Computed values

| Formula | Symmetry | Case | Method | Remark | Result | measured |
|---|---|---|---|---|---|---|
| GaB₂N₂P | P3m1 | - | DFT (PBEsol) | without LO-TO splitting | highest zone-center phonon frequency 1092 cm-1 | - |
| Ca3WO6 | P21/c | - | HSE06 hybrid DFT | - | calculated least direct gap 4.91 eV | - |
| fluorite-type CoSi₂ | Fm-3m | uniaxially strained by +2% along [110], zero transverse strain | DFT (PBEsol) | - | lowest optical phonon at the zone centre (negative if imaginary) 317.5 cm⁻¹; electron-phonon coupling constant λ 0.396; electrons' mean free path at 300 K 10.06 nm | - |
| ScIrSn | Pnma | - | r2SCAN meta-GGA | - | root-mean-square Fermi velocity 1.95 10⁵ m/s | - |
| rock-salt LiCl | Fm-3m | - | DFT-LDA | - | calculated band gap 6.48 eV | band gap 9.33 eV |
| Sr₂MnIrGe₂ | P-4m2 | - | r2SCAN meta-GGA | - | volume 25.1 Å³/atom | - |
| LiCa3NbN4 | P-1 | - | r2SCAN with independent particles and HSE06's gap | - | electronic permittivity by independent particles 5.32; Abbe number 12.9; spread of the onset of absorption between polarisations 0.16 eV; limiting solar efficiency of a film 500 nm thick 2.0 %; absorption coefficient at 589 nm 0.00 per μm | - |
| BaMg₄GeSb₂ | R3m | - | HSEsol | - | calculated band gap 0.44 eV | - |
| AgLuS₂ | R-3m | - | r2SCAN+rVV10 | - | volume 20.3 Å³/atom | - |
| Pt₂SnBi₃ | Pm | - | r2SCAN+rVV10 | - | formation energy -0.32 eV/atom | - |
| Ti2CrH6 | I4/mmm | - | DFT (PBE) | - | shear modulus 73 GPa; Young's modulus 190 GPa | - |
| BaTaNbO6 | P-3 | - | DFT (PBEsol) | - | mean linear thermal expansion at 300 K in the full quasi-harmonic approximation by PBEsol 5.9 10⁻⁶/K; share of the other modes' expansion at 300 K that stiffening modes cancel, by PBEsol 23 % | - |
| ScCrF₅ | C2/c | - | r2SCAN+U | the magnetic order is undecided | largest atomic moment 3.05 μB; magnetisation 0.45 T; lead of parallel spins over the best other order 0.0 meV per magnetic atom | - |
| Rb2TeBr2Cl4 | I4/m | - | r2SCAN+rVV10 | - | volume 30.9 Å³/atom | - |
| WRu₂Al | Fm-3m | - | MACE-MPA-0 (machine-learned potential) | - | lowest optical phonon at the zone centre (negative if imaginary) 107.3 cm⁻¹ | - |
| Cu2As3P | P-1 | - | r2SCAN meta-GGA | - | calculated band gap 0.71 eV | - |